Task: estimate the r²SCAN+rVV10 result for corderoite (Hg3S2Cl2) (calculated at 300 K).
Answer: third-order force as a percentage of the second-order force for classical thermal displacements 21, percentage contribution of four-phonon processes to the scattering of heat-carrying phonons 24 and coherence contribution to lattice thermal conductivity in percent 15